According to HSE06 hybrid DFT, Sr4ZnCdSn4O2S12 [P-4] (lattice parameters set to Sr4ZnCdGe4O2S12 values) has an average nearest-neighbour interatomic distance of 2.316 angstrom and an avg. 1NN shell distance (Sn site) of 2.014 angstrom.
According to r2SCAN meta-GGA, Au8In2Bi intermetallic [P-1] has a density of states N(E) averaged over approximately E_F ± 0.4 eV of 0.303 states/eV per atom.
At the r2SCAN meta-GGA level, Zr4Co2N [Fd-3m] shows a Fermi-level DOS projected onto Zr 4d orbitals (per eV per Zr atom) of 0.48, a Fermi-level DOS projected onto Co 3d orbitals (per eV per Co atom) of 0.60 and a Fermi-level DOS projected onto N 2p orbitals (per eV per N atom) of 0.042.
At the r2SCAN+rVV10 level, K2Pu2SnS6 [C2/m] shows a V_zz at the K nucleus of -1.77 ×10²¹ V/m², a quadrupole asymmetry parameter for potassium of 0.04, a K quadrupolar coupling constant C_Q (absolute value) of 2.58 MHz, a highest nuclear quadrupole resonance frequency of potassium of 1.29 MHz, a V_zz at the Sn nucleus of -4.43 ×10²¹ V/m² and a quadrupole asymmetry parameter for tin of 0.32.
According to HSE03, a neutral vacancy on the Co sublattice in Zr4CoGa intermetallic [P4/mcc] (supercell size: 24 atoms) has a density of states N(E) averaged over approximately E_F ± 0.4 eV of 1.057 states/eV per atom.
According to r2SCAN+rVV10, Ba2InAsO [P2_1/m] has an elastic stiffness C11 of 72.0 GPa, an elastic stiffness C12 of 32.8 GPa, an elastic stiffness C13 of 25.7 GPa, an elastic stiffness C22 of 78.9 GPa, an elastic stiffness C23 of 33.9 GPa and an elastic stiffness C33 of 68.4 GPa.
At the r2SCAN meta-GGA level, Nb5MnRu6 intermetallic [Immm] shows a density of 10.1 g cm⁻³.
At the r2SCAN+rVV10 level, LaCe3Th2P6 (lanthanum cerium thorium phosphide) [C2/m] shows a formation energy from the elements of -1.77 eV per atom.